CoMnO3 (space group C2/m) was studied in r2SCAN+U, where its magnetic moment equals 0.00 μB per formula unit.
Within r²SCAN, LiAl$_2$RuO$_6$ (space group R3) is found to have a total magnetic moment of 0.00 μB/formula unit.
Within r²SCAN, OsAsTe (space group P21/c) is found to have a net moment of 0.00 μB per formula unit.
Within r2SCANh, Sr$_{16}$Ca$_7$AlVW$_7$O$_{48}$ (space group P1) is found to have a net moment of 0.00 μB/formula unit.
Within HSE06, YNbO2(SeO3)2 (space group P21/c) is found to have a total magnetic moment of 0.00 μB/formula unit.
Within rVV10, spinel Co$_3$O$_4$ (remark: in its own antiferromagnetic order) is found to have a net magnetic moment of 0.00 μB per formula unit.
Within r²SCAN, UCo3B2 (space group P6/mmm) is found to have a total magnetic moment of 1.63 μB/formula unit.
Within LDA, TiFeSi2 (space group Fm-3m) (remark: another spin order may be lower) is found to have a total spin moment of 1.81 μB/formula unit.
Ag$_3$NSeO$_3$ (space group R3c) was studied in HSE06, where its net moment equals 0.00 μB per formula unit.
Within r2SCAN+rVV10, CuAlPo$_2$ (space group I-42d) is found to have a total magnetic moment of 0.00 μB per formula unit.
Within WC, Ti$_5$Ru$_3$ (space group Im-3m) is found to have a net magnetic moment per formula unit of 0.00 μB.
Within r2SCAN+U, F6 Li1 Mg1 Mo1 (space group P-31c) is found to have a total spin moment of 0.00 μB/formula unit.
Within HSE06, Mn$_2$Ag$_2$AlS$_6$ (space group C2/m) is found to have a total magnetic moment of 7.00 μB per formula unit.
LiCu$_2$TaS$_4$ (space group P-42m) was studied in r²SCAN, where its net moment per formula unit equals 0.00 μB.
Within r²SCAN, CoPtAl2 (space group P1) (remark: another spin order may be lower) is found to have a total magnetic moment of 1.03 μB per formula unit.
Within HSE06, Na$_2$LiCe$_3$S$_6$ (space group C2/m) is found to have a total magnetic moment per formula unit of 3.0 μB.
HfSiSe (space group P4/nmm) was studied in r²SCAN, where its total spin moment equals 0.00 μB/formula unit.
TiNiSb (space group F-43m) was studied in r²SCAN, where its magnetic moment equals 0.00 μB/formula unit.
Within r²SCAN, PtCo$_4$Ni (space group P3m1) (remark: another spin order may be lower) is found to have a net magnetic moment of 8.38 μB/formula unit.
Nb2N (space group Pbcn) was studied in r²SCAN, where its total spin moment equals 0.00 μB/formula unit.
Mg$_{24}$Ni$_7$CoO$_{32}$ (space group Pm-3m) was studied in r2SCAN+U, where its total spin moment per formula unit equals 1.00 μB.
LiScSe$_2$ (space group P4$_2$/mmc) was studied in r2SCAN+D4, where its net moment equals 0.00 μB per formula unit.
Within r2SCAN+rVV10, GeSeS (space group R-3m) is found to have a net moment of 0.00 μB/formula unit.
CaNiC2 (space group Amm2) was studied in PBE, where its magnetic moment equals 0.00 μB/formula unit.
Within r²SCAN, Zr$_3$O$_2$ (space group R-3c) is found to have a magnetic moment of 0.00 μB per formula unit.
Within HSE06, Sr$_2$V$_3$O$_9$ (space group Cc) is found to have a net magnetic moment of 0.00 μB/formula unit.
double perovskite Ba2CoWO6 was studied in r2SCAN+rVV10 (remark: other calculations of this phase find no net moment), where its net magnetic moment equals 3.0 μB per formula unit.
SrMnTc$_2$O$_6$ (space group P4$_2$/nmc) was studied in r2SCAN+U, where its magnetic moment per formula unit equals 0.00 μB.
Within r2SCANh, KBa$_{16}$Bi$_7$In$_7$IO$_{48}$ (space group F-43m) is found to have a magnetic moment of 0.00 μB/formula unit.
orthopyroxene-type MnGeO$_3$ was studied in rVV10 (remark: in its own antiferromagnetic order), where its total spin moment equals 0.00 μB/formula unit.
Within AM05, Sr$_2$CdOsO$_6$ (space group Fm-3m) (remark: another spin order may be lower) is found to have a total spin moment of 2.00 μB/formula unit.
Within r²SCAN, ZnGaAsS (space group R3m) is found to have a total magnetic moment of 0.00 μB per formula unit.